Simulation summary

When zinc indium telluride in I-4, tetragonal is calculated with r2SCAN+rVV10, the mean on site force constant (Zn) is 80 N/m, the mean on site force constant (In) is 116 N/m and the mean on site force constant (Te) is 102 N/m. We ran r2SCAN+rVV10 on potassium tetrathiovanadate in Pnma, orthorhombic and found that its mean on site force constant (K) is 32 N/m, its mean on site force constant (V) is 409 N/m and its mean on site force constant (S) is 122 N/m. We ran r2SCAN on GePN3 in P21, monoclinic and found that its mean on site force constant (Ge) is 484 N/m, its mean on site force constant (P) is 764 N/m and its mean on site force constant (N) is 437 N/m. We ran r2SCAN+rVV10 on Tl2TeI6 in P21/c and found that its mean on site force constant (Tl) is 19 N/m, its mean on site force constant (Te) is 123 N/m and its mean on site force constant (I) is 42 N/m. When CuCr2O4 in I41/amd is calculated with r2SCAN+U, the mean on site force constant (Cu) is 108 N/m, the mean on site force constant (Cr) is 373 N/m and the mean on site force constant (O) is 228 N/m. We ran r2SCAN on Cd4Al6O12Te in I-43m, cubic and found that its mean on site force constant (Cd) is 128 N/m, its mean on site force constant (Al) is 464 N/m, its mean on site force constant (O) is 284 N/m and its mean on site force constant (Te) is 109 N/m. We ran r2SCAN on Sc2P3N7 in P-421m, tetragonal and found that its mean on site force constant (Sc) is 185 N/m, its mean on site force constant (P) is 780 N/m and its mean on site force constant (N) is 416 N/m. When KNa3WO5 in C2/m, monoclinic is calculated with r2SCAN, the mean on site force constant (K) is 40 N/m, the mean on site force constant (Na) is 74 N/m, the mean on site force constant (W) is 821 N/m and the mean on site force constant (O) is 220 N/m.